Q: What does PET-OMat-S (machine-learned potential) give for B1 InN?
A: The unit cell volume (8 atoms) is 104.8 Å³.

Q: What does DFT (PBEsol) give for CaScSb (I4/mmm)?
A: The cell volume is 320.3 Å³, the number of formula units Z is 4 and the volume per atom is 26.69 Å³.

Q: What does MACE-MPA-0 (machine-learned potential) give for Sr₆Sb₃O₂ (I4/mmm)?
A: The cell volume V (22 atoms) is 677.0 Å³ and the volume per atom is 30.77 Å³.

Task: estimate the PET-OMAD-S (machine-learned potential) result for the yttrium scandium nitride YSc₂N₃ (P3̄m1).
Answer: unit cell volume 73.00 Å³ and number of formula units Z 1

Q: What does DFT (r2SCAN) give for the magnesium silicide MgSi (Cmcm)?
A: The unit cell volume (8 atoms) is 148.6 Å³.

Q: What does PET-OMat-S (machine-learned potential) give for intermetallic Au₂AgCuIn₂ (P4̄m2)?
A: The unit-cell volume (6 atoms) is 130.8 Å³ and the volume per atom is 21.80 Å³.

Task: estimate the r²SCANh result for scheelite SrWO₄ (I4₁/a).
Answer: unit cell volume 350.2 Å³ and number of formula units Z 4

Task: estimate the HISS result for intermetallic MoPt₂Au₂ (P3̄m1).
Answer: unit cell volume 79.82 Å³ and number of formula units Z 1

Task: estimate the DFT (PBEsol) result for Zn₄As₂S (P3m1).
Answer: unit cell volume (7 atoms) 158.3 Å³ and volume per atom 22.62 Å³

Task: estimate the DFT (r2SCAN) result for intermetallic Cs₃LiSn₄ (Cmcm).
Answer: unit-cell volume 1329 Å³ and number of formula units Z 4

Q: What does DFT (r2SCAN) give for Y₆C₂O₂N (P3̄m1)?
A: The unit-cell volume is 186.0 Å³ and the number of atoms in the cell is 11.

Task: estimate the DFT (r2SCAN) result for PbSe2O6 (P21/c).
Answer: unit cell volume 291.1 Å³ and number of formula units Z 2

Task: estimate the revPBE result for fluorite-type SnO₂.
Answer: conventional cell volume (Z = 4) 137.1 Å³

Q: What does PBE+U give for Cs5Co2FeO6 (I-42d)?
A: The cell volume (Z = 4) is 1326 Å³.

Task: estimate the DFT (PBEsol) result for ordered Sn₀.₄Ge₀.₆Se (R3̄m).
Answer: conventional cell volume (hexagonal axes) 700.8 Å³ and number of atoms in the cell 30

Q: What does PET-MAD-S 1.6 (machine-learned potential) give for intermetallic TiRh₅ (Cmmm)?
A: The unit cell volume is 167.5 Å³ and the number of atoms in the cell is 12.

Task: estimate the DFT (PBEsol) result for GaInN2 (P-4m2).
Answer: conventional cell volume 53.26 Å³, number of formula units Z 1 and volume per atom 13.32 Å³

Task: estimate the DFT (PBEsol) result for Cs₆K₄AgAuBi₄ (C2/m).
Answer: cell volume (32 atoms) 1338 Å³

Q: What does DFT (PBEsol) give for TiTaCN (P4/mmm)?
A: The volume of the conventional unit cell (Z = 1) is 40.90 Å³.

Q: What does DFT (PBE) give for NiAs-type PtSn (P63/mmc)?
A: The volume of the conventional unit cell (4 atoms) is 83.56 Å³.

Q: What does PBE+D3(BJ) give for P₂Se₃ (R3̄m)?
A: The unit-cell volume (hexagonal axes) is 302.0 Å³ and the number of atoms in the cell is 15.

Q: What does SG4 give for γ''-NbNi3 (I4/mmm)?
A: The unit cell volume (Z = 2) is 95.36 Å³.

Task: estimate the r²SCAN+rVV10 result for Sr7Ge2Te3 (C2/m).
Answer: volume of the unit cell 912.0 Å³, number of atoms in the cell 24 and volume per atom 38.00 Å³

Task: estimate the SevenNet-l3i5 (machine-learned potential) result for the niobium vanadium nitride NbVN₂ (P4/mmm).
Answer: volume of the conventional unit cell 40.25 Å³ and number of atoms in the cell 4